Calculated properties

Q: What does r²SCAN + SOC give for negative charge carriers (e⁻) in C$_6$H$_6$AgClN$_4$O$_4$ [P$\bar{1}$]?
A: The Seebeck coefficient (1e+18 cm⁻³ doping, 600 K) is -738 uV/K, the Seebeck coefficient (1e+19 cm⁻³ doping, 600 K) is -540 uV/K, the Seebeck coefficient (1e+20 cm⁻³ doping, 600 K) is -341 uV/K and the Seebeck coefficient (1e+21 cm⁻³ doping, 600 K) is -141 uV/K.

Task: estimate the r²SCAN+rVV10 result for tetragonal CuInSe$_2$(103) grown on tetragonal CuGaSe$_2$(103), coincidence cell 3 (remark: not checked against measurements).
Answer: valence band offset of CuInSe$_2$ with respect to CuGaSe$_2$ 0.01 eV and conduction band offset of CuInSe$_2$ with respect to CuGaSe$_2$ -0.55 eV

Task: estimate the r²SCAN result for LaMgAl3 [I-4m2].
Answer: unscreened Drude plasma energy 3.24 eV, lowest of the three principal unscreened plasma energies 3.15 eV, lowest plasmon frequency 12.85 eV, LSPR quality factor −ε′/ε″ (λ = 633 nm) 0.03, α$_s$ (opaque sample) 39 % and luminous transmittance of a 10 nm thick film 18 %

Task: estimate the r²SCAN+rVV10 result for 1T-ZrS$_2$ [P$\bar{3}$m1].
Answer: energy above the convex hull 0.0 meV/atom, cohesive energy 5.84 eV per atom and density 3.76 g/cc
Experimentally, it has a cohesive energy of 5.98 eV per atom (heats of formation) and a density of 3.78 g/cm³.

Q: What does r²SCAN give for Sc3Ru3SiP2 [P-62m]?
A: The ⟨ε$_2$^inter⟩ (800–2500 nm) is 8.5.

Q: What does r²SCAN+rVV10 give for Cs$_2$TlGe$_2$I$_7$ [C2/m]?
A: The DOS-weighted average of E − E$_{VBM}$ over occupied Ge 4s states is -7.16 eV, the number of electrons in occupied 4p states per Ge atom is 2.0, the number of electrons in occupied 5p states per I atom is 5.3 and the DOS-weighted average of E − E$_{VBM}$ over occupied I 5p states is -2.32 eV.

Task: estimate the r²SCAN result for TiFeRhGe [F-43m].
Answer: Ti-3d N(E$_F$) per eV per Ti atom 0.29, Fe-3d N(E$_F$) per eV per Fe atom 0.43, Rh-4d N(E$_F$) per eV per Rh atom 0.24, Ge-4s N(E$_F$) per eV per Ge atom 0.014 and Ge-4p N(E$_F$) per eV per Ge atom 0.14

Q: What does r²SCAN+rVV10 give for Ta$_5$Te$_2$ [I4/mmm]?
A: The shortest Ta–Ta distance is 2.86 angstrom and the first-neighbor distance r(Ta–Te) is 2.88 angstrom.

Q: What does HSE give for Cs$_4$Re$_6$S$_{13}$ [C2/c]?
A: The calculated lowest direct bandgap is 2.20 eV, the calculated band gap including spin-orbit coupling is 2.13 eV and the calculated min. direct gap (incl. SOC) is 2.13 eV.

Q: What does r²SCAN give for the (110) surface of GaAl3P4 [P-43m]?
A: The specific surface energy is 1.01 J/m².

Task: estimate the r²SCAN+U result for Na$_2$Ce$_2$TiSiO$_6$(CO$_3$)$_2$ [P$\bar{1}$].
Answer: number of electrons in occupied 3p states per Si atom 0.8, DOS-weighted average of E − E$_{VBM}$ over occupied Si 3p states -6.22 eV, number of electrons in occupied 2p states per C atom 1.4, DOS-weighted average of E − E$_{VBM}$ over occupied C 2p states -8.22 eV, number of electrons in occupied 2p states per O atom 4.9 and DOS-weighted average of E − E$_{VBM}$ over occupied O 2p states -4.84 eV

Task: estimate the r²SCAN result for the (01-15) surface of Ba4O3 [R-3m].
Answer: specific surface energy 0.32 J/m²

Q: What does DD-r²SCANH with spin-orbit coupling give for BaCu$_2$GeSe$_2$S$_2$ [C2]?
A: The calculated E$_g$ is 1.69 eV.

Q: What does HSE06 + SOC give for CuZnGaSe3 [Cm]?
A: The intrinsic Seebeck coefficient at 600 K with DOS scattering is -965 uV/K and the intrinsic Seebeck coefficient at 900 K with DOS scattering is -639 uV/K.

Task: estimate the r²SCAN result for La$_2$Cu$_2$SnGe [P$\bar{6}$m2].
Answer: formation energy per atom -0.69 eV per atom

Q: What does r²SCAN+rVV10 give for Rb$_2$MnGeTe$_4$ [I$\bar{4}$2m]?
A: The volume is 34.1 Å³ per atom.

Task: estimate the r²SCAN result for the (103) surface of BaAl2Si2 [I4/mmm] (ending in Al over Si).
Answer: specific surface energy 0.61 J/m²

Task: estimate the r²SCAN result for the CuS/ZnO(000$\bar{1}$) contact.
Answer: interface energy E$_{int}$ 1.22 J/m²

Q: What does a dielectric-dependent hybrid + SOC give for BiAl0.75Sc0.25O3/LaAl0.25Sc0.75O3 on SrTiO3(001)?
A: The valence band offset of BiAl$_{0.75}$Sc$_{0.25}$O$_3$ with respect to LaAl$_{0.25}$Sc$_{0.75}$O$_3$ is 0.967 eV, the calculated bandgap of BiAl$_{0.75}$Sc$_{0.25}$O$_3$ is 2.890 eV and the calculated bandgap of LaAl$_{0.25}$Sc$_{0.75}$O$_3$ is 6.288 eV.

Q: What does GGA-PBEsol give for NbZn$_2$ [P6/mmm]?
A: The formation energy per atom is -0.05 eV per atom.

Q: What does GGA-PBEsol give for SrRuIrAs2 [I-4m2]?
A: The lowest zone-center optical phonon frequency (negative if imaginary) is 91.29 1/cm, the ρ$_{ph}$(300 K) in the ab plane is 53.83 μΩ·cm, the phonon-limited electrical resistivity ρ$_c$ at 300 K is 58.75 μΩ·cm, the EPC constant λ is 0.598 and the electron mean free path at 300 K is 4.005 nm.

Task: estimate the r²SCAN result for La$_3$Ni$_7$B$_2$ [R$\bar{3}$m].
Answer: average La Bader charge 1.18 e, average Ni Bader charge -0.40 e and average B Bader charge -0.37 e

Q: What does r²SCAN+U give for Sr$_2$ZnNi$_2$(PO$_4$)$_4$ [P1]?
A: The formation energy per atom is -2.37 eV per atom.

Task: estimate the r²SCAN + SOC result for WMo2Te2Se4 [P3m1] (remark: The undoped crystal's own electrons and holes change the coefficient by 10 μV/K or more up to 10¹⁹ per cm³ at 600 K and up to 10²⁰ at 900 K, and the second set's often at heavier doping and lower temperature too. Those values, of which some even have their sign reversed, hang on the gap, and on giving electrons and holes the same relaxation time. r2SCAN usually makes a gap too narrow. HSE06 gives these bands a gap of 0.69 eV).
Answer: intrinsic Seebeck coefficient at 300 K -244 uV/K, intrinsic Seebeck coefficient at 600 K -162 uV/K and intrinsic Seebeck coefficient at 900 K -143 uV/K